DFT results

[r2SCAN+rVV10] CdMg₃Te₄ (110) surface in P4̄3m, against: water: surface semilocal ionisation energy = 6.01 eV, surface semilocal electron affinity = 3.47 eV
[r2SCAN+rVV10] BeHg₄Se₅ (210) surface in I4̄: surface semilocal ionisation energy = 5.62 eV, surface semilocal electron affinity = 5.49 eV